Calculated properties

compound, space group, expt., theory, result
C3Nb2Ti, "C2/m, no. 12", -, r2SCAN with the coupling to phonons, electronic specific heat coefficient γ calculated with r2SCAN 7.55 mJ/(mol K²)
ecandrewsite (O3TiZn), -, band gap = 3.1 eV, HSE06, theoretical band gap Eg 4.86 eV
Au (111) coating on antifluorite-type Li2O (111), -, -, r2SCAN+rVV10 with HSE06 band edges, electron injection barrier 5.42 eV
Cu2O2PbSe2Sr, "P3m1, no. 156", -, rVV10, average DOS within approximately ±0.2 eV of the Fermi level 0.838 states/eV per atom; arithmetic mean of the Voigt and Reuss shear moduli 17.15 GPa; E_VRH 46.99 GPa; elastic stiffness c11 89.21 GPa; elastic stiffness c12 56.11 GPa; elastic stiffness c13 48.20 GPa